Computed values

BiGa3(BO3)4 (space group R32, rhombohedral), evaluated at temperature T = 600 K | DFT (r2SCAN) | a-axis lattice thermal conductivity of a single 100 nm grain 2.9 W/(m K) | lattice thermal conductivity κL of an individual 100 nm crystallite along the b axis 2.9 W/(m K) | intragranular κ_lat along the c axis (grain size 100 nm) 2.8 W/(m K)
SrZr(PO4)2 (space group P-1), at 600 K | DFT (r2SCAN) | a-axis lattice thermal conductivity of a single 100 nm grain 1.4 W/(m K) | lattice thermal conductivity κL of an individual 100 nm crystallite along the b axis 1.1 W/(m K) | intragranular κ_lat along the c axis (grain size 100 nm) 1.1 W/(m K)
thorium selenide ThSe3 (space group P2_1/m, monoclinic), evaluated at temperature T = 600 K | r²SCAN+rVV10 | a-axis lattice thermal conductivity of a single 100 nm grain 1.2 W/(m K) | lattice thermal conductivity κL of an individual 100 nm crystallite along the b axis 1.6 W/(m K) | intragranular κ_lat along the c axis (grain size 100 nm) 0.27 W/(m K)
4H-ZnSe, evaluated at temperature T = 300 K | DFT (r2SCAN) | a-axis lattice thermal conductivity of a single 100 nm grain 7.3 W/(m K) | lattice thermal conductivity κL of an individual 100 nm crystallite along the b axis 7.3 W/(m K) | intragranular κ_lat along the c axis (grain size 100 nm) 6.3 W/(m K)